## alpha-PdTi
DFT (PBEsol) results
heat of formation: -0.6 eV per atom